DFT results

We ran HSE06+SOC on holes in BiMgO(AsO4) in P-1 and found that its Seebeck coefficient S at T = 900 K and doping concentration 1e+18 cm⁻³ is 758 μV/K, its Seebeck coefficient S at T = 900 K and doping concentration 1e+19 cm⁻³ is 560 μV/K, its Seebeck coefficient S at T = 900 K and doping concentration 1e+20 cm⁻³ is 362 μV/K and its Seebeck coefficient S at T = 900 K and doping concentration 1e+21 cm⁻³ is 165 μV/K.
When hexagonal CsK₄CuAs₂ in P6₃/mmc, hexagonal is calculated with r2SCAN+SOC, the valence-band spin-splitting energy is 0.00 meV, the valence-band spin-splitting coefficient α is 0.00 eV Å, the energy separation of the spin-split conduction bands is 0.00 meV and the linear spin-splitting coefficient of the conduction band is 0.00 eV Å.